Computed values

1. Ta3Nb2V (C2/m): r2SCAN average Ta Bader charge -0.09 e, average Nb Bader charge 0.02 e, average V Bader charge 0.23 e